Compound & Symmetry & Case & Theory & Remark & Result & experimental value \\
\hline
Bi6MgO8(SO4)2 & C2 & interstitial Mg & HSE06 & further charges may be stable & (2+/0) defect level above the top of the valence band 2.96 eV; (2+/0) defect level below the bottom of the conduction band 1.34 eV & - \\
1T-CrTe2 & #164 & - & BLYP & - & spin contribution to the Cr magnetic moment 2.79 μ_B & - \\
Au2ZrY & #38 & - & r²SCAN & - & mean Y Bader volume 14.9 Å³; mean Zr Bader volume 15.8 Å³; mean Au Bader volume 28.6 Å³ & - \\
Ba2Pd6InSb & R-3m & - & r²SCAN & - & lightness in the CIE L*a*b* color space 76; a* coordinate in CIELAB color space 0.00; CIELAB b* (+ yellow, − blue) 1; CIELAB chroma C* 1 & - \\
NiAl (110)–1L α-In2Se3 (octahedral In down) interface & - & - & r2SCAN+rVV10 & the sheet didn't stay whole & unrelaxed W_sep 1.809 J/m2; interfacial separation d_int 2.118 Å; WF of the contact 4.879 eV; E_vac(with sheet) − E_vac(without sheet) -0.097 eV & - \\
CoVGe & #216 & - & LDA & doubtful & m_h* (harmonic average over directions) 0.689 mₑ & - \\
Ho2NdRb3Te6 & #12 & - & HSE06 & 4f levels left out & theoretical E_g (direct) 2.57 eV & - \\
Mo3TlRb2F12 & #12 & - & r2SCAN+U & - & density-of-states mass of conduction electrons 2.5 mₑ; effective density of states at the conduction band edge at room temperature 1e+20 per cm³; CB1–CB2 separation within the CBM spin channel 0.12 eV; spin splitting between the conduction band edges 0.01 eV; hole effective mass m_h* 4.2 mₑ; effective hole mass for density of states calculations 6.2 mₑ & - \\
Bi2Cu(SeO3)4 & P21/c & - & r²SCAN & - & abs(m_spin) on Cu (SOC) 0.67 μ_B & - \\
Ta2N (10-10) [P-31m]/BN (110) [F-43m] interface & - & - & r2SCAN+rVV10 with HSE06 band edges & this method failed a lab check: a barrier's change between two metals on one substrate & electron barrier height 3.16 eV; hole barrier height 2.64 eV & - \\
ZrSrO3 & #62 & - & r²SCAN & - & density ρ 5.42 g/cc; energy relative to competing phases -38 meV per atom; crystal binding energy relative to isolated atoms 6.79 eV per atom & density 5.48 g/cm³ \\
GaSb (110) [F-43m]/RuSb2 (010) [Pnnm] heterojunction & - & - & r2SCAN+rVV10 with HSE06 band edges & - & valence band offset of the film with respect to the substrate 0.563 eV; conduction band offset of the film with respect to the substrate 0.656 eV & - \\
Cd2Pb3S2Se3 & #160 & - & vdW-DF3-opt1 & - & enthalpy of formation -0.57 eV per atom & - \\
Al4NiCo5WTi & #47 & - & optPBE-vdW & - & electronic density of states near the Fermi level (within about 0.4 eV) 0.736 states/eV per atom & - \\
Sn3AuCa2 & #69 & - & r²SCAN & - & Fermi-level density of states g(E_F) in the presence of SOC 0.32 per eV per atom & - \\
InAu2Ag2 & #15 & (010) surface & r²SCAN & - & E_surf 0.79 J/m2 & - \\
Zr2La2O7 & #12 & (010) surface, La-terminated, with 2 O beneath, from the bulk band edges & HSE06 & - & E_vac − E_VBM 6.15 eV & - \\
ZrRuZn11 & C2/m & - & r²SCAN & - & N_4d(E_F) of Zr in states/(eV·Zr atom) 1.36; N_4d(E_F) of Ru in states/(eV·Ru atom) 0.98; N_3d(E_F) of Zn in states/(eV·Zn atom) 0.011 & - \\
C14H14CuN4O8 & P-1 & (100) surface, ending in H (out of OH) over half a plane of H, half a plane of C, C, half a plane of H, half a plane of H, N, N, half a plane of C, C, C, half a plane of H, H, O (out of OH) and CO, from the bulk band edges & r2SCAN+rVV10 & - & surface electron affinity χ 1.85 eV & - \\
K2(HF)4(HF2)F & P21/c & - & r²SCAN & - & average electron effective mass 0.60 mₑ & - \\
CaSiN2 & #122 & (110) surface, 7.4 Å thick & HSEsol & - & E_vac − E_VBM 5.15 eV & - \\
InNiIO6 & #102 & - & r²SCAN & - & magnitude of the In quadrupole coupling constant 75.1 MHz; position of the highest-frequency peak in the indium NQR spectrum 12.5 MHz; iodine electric field gradient (V_zz) 1.61 ×10²¹ V/m²; EFG asymmetry (I) 0.75; magnitude of the I quadrupole coupling constant 26.7 MHz; position of the highest-frequency peak in the iodine NQR spectrum 7.37 MHz & - \\
SrScPt2In & I-4m2 & Hg substituting for In, 1 in 5 & r2SCAN+SOC & - & electronic density of states near the Fermi level (within about 0.4 eV) 0.584 states/eV per atom & - \\
Ga2Ru2Y & #139 & - & r²SCAN & - & yttrium electric field gradient (V_zz) 2.84 ×10²¹ V/m²; EFG asymmetry (Y) 0.00 & - \\
rhombohedral AlLaO3 & #167 & Al interstitial & r2SCAN with HSE06 band edges & further charges may be stable & no. of unpaired electrons for defect charge +3 0.00; no. of unpaired electrons for defect charge +2 1 & - \\
ZnRhRuV & #216 & - & r²SCAN & - & bulk modulus B 244 GPa & - \\
Zn8AgSc3 & #160 & - & r²SCAN & - & lightness in the CIE L*a*b* color space 81; a* coordinate in CIELAB color space 4; CIELAB b* (+ yellow, − blue) 6; CIELAB chroma C* 7 & - \\
CaIn2Se4 & P-42m & - & PBEsol & - & average electron effective mass 0.18 mₑ & - \\
La2YO3 & P-3m1 & - & MACE-MPA-0 (machine-learned potential) & - & lowest optical-branch frequency at the BZ center (negative for an imaginary mode) 97.06 cm⁻¹ & - \\
MnFe3B4 & Pmm2 & (010) surface, ending in Fe2B2 over MnFeB2 & r²SCAN & - & vacuum work function 4.52 eV & - \\
Bi2AgSe3Cl & #11 & holes & r2SCAN + SOC & The undoped crystal's own electrons and holes change the coefficient by 10 μV/K or more up to 10¹⁸ per cm³ at 600 K and up to 10¹⁹ at 900 K, and the second set's often at heavier doping and lower temperature too. Those values hang on the gap, and on giving electrons and holes the same relaxation time. r2SCAN usually makes a gap too narrow. HSE06 gives these bands a gap of 0.81 eV & peak τ-scaled power factor σS²/τ at room temperature 34 ×10¹⁰ W/(m K² s); peak τ-scaled power factor σS²/τ at 600 K 68 ×10¹⁰ W/(m K² s); peak τ-scaled power factor σS²/τ at 900 K 91 ×10¹⁰ W/(m K² s) & - \\
WReCo2 & Amm2 & double counting: fixed, bands: pbesol, kelvin: 600 & PBEsol+DMFT at 600 K with a fixed double counting & - & relative DMFT spectral weight of the magnetic ions at the poorer gap edge (taken as 0 for no gap or a gap set by a wide band) 0.00 % & - \\